Simulation summary

1. Ti3CO3 [P21/m]: DFT (r2SCAN) total magnetic moment 0.00 μB/formula unit
2. orthorhombic Pb2FeSbO6 [Amm2, orthorhombic]: r2SCAN+U total magnetic moment per formula unit 0.00 μB
3. Pb2BiVO6 [P4/mmm]: rev-vdW-DF2 (remark: not the ground state) total magnetic moment per formula unit 1.00 Bohr magnetons
4. rhombohedral Sr2MgPoO6 [R3, rhombohedral]: DFT (r2SCAN) net magnetic moment 0.00 μB per formula unit
5. cubic Si2O3Cl2 [I2_13, cubic]: DFT (r2SCAN) total spin moment 0.00 μB per formula unit
6. NiCoSnF6 [P312]: r2SCAN+U total magnetic moment per formula unit 0.00 Bohr magnetons
7. tetragonal FeCoPdPt [I-4m2, tetragonal]: DFT (r2SCAN) total spin moment 6.02 μB/formula unit
8. tetragonal CeOs4P3 [P4/mmm, tetragonal]: DFT (r2SCAN) (remark: the magnetic order is undecided) total magnetic moment per formula unit 0.00 Bohr magnetons
9. alpha′-NaV2O5: PBE+U (remark: doubtful: a reported test of magnetic order or of stability may not show what is said of it; other calculations of this phase find no net moment) magnetic moment per formula unit 1.00 μB
10. FeCo3 [P63/mmc]: DFT (r2SCAN) net moment 8.24 μB/formula unit
11. orthorhombic RuTlSn4 [Cmcm, orthorhombic]: r2SCAN+rVV10 magnetic moment 0.00 μB/formula unit
12. orthorhombic RuIrO5 [Cmc2_1, orthorhombic]: r2SCAN+rVV10 magnetic moment 0.00 μB/formula unit
13. monoclinic TaCo3B2 [P2_1/m, monoclinic]: DFT (r2SCAN) (remark: the magnetic order is undecided) total magnetic moment 0.00 μB per formula unit
14. LaIrTe [F-43m]: DFT (r2SCAN) total magnetic moment 0.00 μB/formula unit
15. rhombohedral HgMo6Se8 [R-3, rhombohedral]: DFT (r2SCAN) (remark: the magnetic order is undecided) magnetic moment 1.77 μB/formula unit
16. orthorhombic ZrAsBr [Pmmn, orthorhombic]: r2SCAN+D4 total magnetic moment per formula unit 0.00 Bohr magnetons
17. orthorhombic MnCoPdNi [Pmmm, orthorhombic]: PW91 (remark: another spin order may be lower) net moment per formula unit 5.98 μB
18. MoCo2NiAl2 [I4mm]: hybrid DFT (HSE06) (remark: doubtful: it relaxed to a cell whose proportions differ from the given one's by over 8%; another spin order may be lower) magnetic moment 3.65 μB/formula unit
19. orthorhombic Th2Tc3CoSi4 [Ccce, orthorhombic]: DFT (r2SCAN) magnetic moment 0.00 μB per formula unit
20. NaLiSiN2 [Ima2]: hybrid DFT (HSE06) total magnetic moment 0.00 μB per formula unit
21. Heusler ScCo2Sn: DFT-LDA (remark: other calculations of this phase find no net moment) net magnetic moment 1.01 μB per formula unit
22. CuIn2Se3Br [Cm]: DFT (r2SCAN) magnetic moment 0.00 μB/formula unit
23. orthorhombic Tl3VO4 (thallium(I) orthovanadate) [Imm2, orthorhombic]: DFT (r2SCAN) magnetic moment 0.00 μB/formula unit
24. trigonal ScGe3Te6 [P312, trigonal]: DFT (r2SCAN) total magnetization 0.00 μB per formula unit
25. orthorhombic CsGaO2 [Pbca, orthorhombic]: DFT (r2SCAN) net magnetic moment 0.00 μB per formula unit
26. orthorhombic TaSe2 (tantalum diselenide) [Imm2, orthorhombic]: DFT (PBE) total spin moment 0.00 μB per formula unit
27. CsGeI3 [R3m]: hybrid DFT (HSE06) magnetic moment 0.00 μB/formula unit
28. triclinic FeCo2Ni2 [P-1, triclinic]: SOGGA (remark: another spin order may be lower) magnetic moment per formula unit 7.02 μB
29. ScAlSiO5 [P-1]: r2SCAN+rVV10 net moment 0.00 μB/formula unit
30. monoclinic VSnSe4 [P2/m, monoclinic]: DFT-LDA (remark: another spin order may be lower) total magnetic moment per formula unit 0.51 μB
31. rhombohedral MgRhF6 [R-3, rhombohedral]: DFT (r2SCAN) net moment per formula unit 1.00 μB
32. BiRu2O6 [P-31m]: DFT (r2SCAN) total magnetic moment per formula unit 0.00 μB